Simulation summary

Formula, Symmetry, Theory, Remark, Magnetic moment per formula unit [μB]
Bi4GeTe7, No. 156, r²SCAN+rVV10, -, 0.00
Ba4AgTa3O12, Im-3m, r²SCAN, -, 0.00
NbFe10Co16Ni8Ga13, No. 25, r²SCAN, the magnetic order is undecided, 56.39
barium molybdenum nitride BaMo2N4, No. 182, GGA-PBEsol, -, 0.00